1. zirconium titanium silicide ZrTi3Si4 (space group No. 47): PBE cell volume 124.2 Å³, number of formula units Z 1
2. Hg3As2Br2 (space group No. 2): r²SCAN+D3(BJ)-ATM+SOC conventional cell volume (7 atoms) 210.9 Å³